Within PET-MAD-S 1.6 (machine-learned potential), TaNb3AsP3 (space group Cm) is found to have a unit cell volume of 261.1 Å³ and a number of formula units Z of 2. tetragonal TaSiP (space group P4/nmm) was studied in MACE-MPA-0 (machine-learned potential), where its cell volume V equals 89.50 Å³, its number of atoms in the cell equals 6 and its volume per atom equals 14.92 Å³. monoclinic In$_{3}$B$_{2}$As$_{2}$Sb$_{3}$ (space group Cm) was studied in r²SCAN, where its volume of the conventional unit cell equals 501.4 Å³ and its number of formula units Z equals 2. Within r2SCAN+SOC, CaRh3Si2 (space group P6/mmm) is found to have a volume of the conventional unit cell of 96.39 Å³ and a number of atoms in the cell of 6. Within revTPSS, FeB-type hafnium monosilicide (space group Pnma) is found to have a unit cell volume (8 atoms) of 133.6 Å³ and a volume per atom of 16.70 Å³. hexagonal Pt$_{6}$HfSi$_{4}$ (space group P$\bar{6}$m2) was studied in r²SCAN, where its conventional cell volume equals 168.0 Å³ and its number of atoms in the cell equals 11. Within SCAN, L12 trinickel silicide is found to have a volume of the conventional unit cell (Z = 1) of 41.03 Å³. rhombohedral CuAl (space group R$\bar{3}$m) was studied in r²SCAN, where its volume of the conventional unit cell (hexagonal axes) equals 79.92 Å³ and its number of formula units Z equals 3. Within PET-MAD-S 1.6 (machine-learned potential), tetragonal PdCa$_{2}$H$_{4}$ (space group I4/mmm) is found to have a conventional cell volume of 173.3 Å³, a number of formula units Z of 2 and a volume per atom of 12.38 Å³. Within r²SCAN, tetragonal CaK$_{2}$I$_{4}$ (space group I4/mmm) is found to have a unit cell volume of 666.2 Å³ and a number of formula units Z of 2. monoclinic RuSb$_{4}$ (space group P2$_{1}$/c) was studied in r2SCAN+rVV10, where its unit cell volume equals 251.1 Å³ and its number of formula units Z equals 2. rhombohedral Zr$_{2}$N$_{2}$ICl (space group R$\bar{3}$m) was studied in r2SCAN+rVV10, where its unit cell volume (hexagonal axes) equals 689.4 Å³ and its number of atoms in the cell equals 36. Within PET-MAD-S 1.6 (machine-learned potential), chalcopyrite AgGaS2 (space group I-42d) is found to have a unit cell volume of 344.7 Å³ and a number of atoms in the cell of 16. rhombohedral CsSbTe$_{2}$ (space group R3m) was studied in HSE, where its cell volume (hexagonal axes) equals 472.3 Å³, its number of atoms in the cell equals 12 and its volume per atom equals 39.36 Å³. Within r²SCAN, InNb3O9 (space group P21/c) is found to have a unit cell volume of 674.4 Å³, a number of atoms in the cell of 52 and a volume per atom of 12.97 Å³. Within r²SCAN, orthorhombic GaNi$_{2}$Zr$_{2}$ (space group Immm) is found to have a conventional cell volume (Z = 2) of 159.5 Å³. Within PBEsol+D3(BJ), cubic HgCl (mercury monochloride) (space group Fm$\bar{3}$m) is found to have a unit-cell volume of 193.0 Å³ and a number of atoms in the cell of 8. Within r2SCAN+SOC, orthorhombic GaRu (space group Immm) is found to have a cell volume V (8 atoms) of 113.9 Å³. Cu2NiSn3 (space group Cmmm) was studied in HSE, where its unit cell volume equals 220.7 Å³, its number of formula units Z equals 2 and its volume per atom equals 18.39 Å³. orthorhombic GaAl$_{5}$Hf$_{2}$ (space group C222) was studied in r²SCAN, where its unit-cell volume equals 270.2 Å³, its number of formula units Z equals 2 and its volume per atom equals 16.89 Å³. Within r²SCAN, tetragonal ZnRh$_{4}$Y$_{3}$ (space group P4/mmm) is found to have a cell volume of 145.6 Å³, a number of formula units Z of 1 and a volume per atom of 18.20 Å³. triclinic Zn$_{4}$Cd$_{2}$Se$_{3}$S$_{3}$ (space group P1) was studied in Stillinger-Weber (force field), where its unit cell volume (Z = 1) equals 274.8 Å³. CsKRb2Mg4Sb4 (space group I4mm) was studied in GGA-PBEsol, where its unit cell volume (24 atoms) equals 801.0 Å³. Within r²SCAN, rhombohedral Sn$_{4}$V$_{6}$Hf (space group R$\bar{3}$m) is found to have a volume of the unit cell (hexagonal axes) of 569.9 Å³ and a number of atoms in the cell of 33.